Computed values

r2SCAN meta-GGA predicts that Mg3Pt2Hg (space group P4/mmm, #123) has a Drude plasma frequency calculated with r2SCAN of 7.21 eV, a 300 K resistivity of 8-nm-wide square nanowires calculated with the r²SCAN functional of 14.8 μΩ-cm, a ρph(77 K) from Ziman's formula with r2SCAN of 1.26 μΩ-cm, an electron transport lifetime τtr at 300 K (Drude model, r2SCAN) of 15.5 fs, a temperature coefficient of the phonon-limited resistivity at 300 K in r2SCAN of 0.349 % per K and a resistivity anisotropy ρ_max/ρ_min of 1.26.